orthorhombic HfNbGe$_2$ in Imm2, No. 44 was studied in HSE03, where its volume of the unit cell (Z = 2) equals 154.2 Å³. hexagonal CaAgAs in P$\bar{6}$2m, No. 189 was studied in hybrid DFT (HSE06), where its volume of the unit cell equals 194.4 Å³ and its number of formula units Z equals 3. tetragonal Nb$_4$TaN$_5$ in I4/mmm, No. 139 was studied in DFT (r2SCAN), where its volume of the unit cell equals 215.2 Å³ and its number of formula units Z equals 2. Within r2SCAN+rVV10, triclinic CuNpO$_2$(TeO$_3$)$_2$ in P$\bar{1}$, No. 2 is found to have a volume of the unit cell of 177.7 Å³ and a number of formula units Z of 1. vacancy-ordered double perovskite Rb$_2$TiCl$_6$ was studied in PET-OMat-S (machine-learned potential), where its volume of the unit cell (Z = 4) equals 1077 Å³. BCNF4 in Pnma was studied in HSE06+D3, where its volume of the unit cell equals 369.0 Å³, its number of formula units Z equals 4 and its volume per atom equals 13.18 Å³. Within r2SCAN+rVV10, CaGe2S2 in P-3m1 is found to have a volume of the unit cell of 120.1 Å³ and a number of atoms in the cell of 5. rhombohedral Ga$_4$AlP$_4$As in R3m, No. 160 was studied in DFT (PBEsol), where its volume of the unit cell (hexagonal axes) equals 619.7 Å³ and its number of atoms in the cell equals 30.